Computed values

## SrAu9Sn2 in R-3m
r2SCAN meta-GGA results
ε2^inter(0.5 eV): 120
ε2^inter(0.75 eV): 66
ε2^inter(1 eV): 42
ε2^inter(1.25 eV): 30
ε2^inter(1.5 eV): 26
ε2^inter(2 eV): 14

## BaInGeF in P4/nmm
r2SCAN+rVV10 results
ε2^inter(0.5 eV): 1.1
ε2^inter(0.75 eV): 0.61
ε2^inter(1 eV): 0.50
ε2^inter(1.25 eV): 0.23
ε2^inter(1.5 eV): 0.52
ε2^inter(2 eV): 15

## Ti3VGa2 in Cmmm
r2SCAN meta-GGA results
ε2^inter(3 eV): 19
ε2^inter(5 eV): 8.9

## CaGaSi in P63/mmc
r2SCAN meta-GGA results
ε2^inter(0.5 eV): 23
ε2^inter(0.75 eV): 25
ε2^inter(1 eV): 13
ε2^inter(1.25 eV): 8.0
ε2^inter(1.5 eV): 7.2
ε2^inter(2 eV): 7.7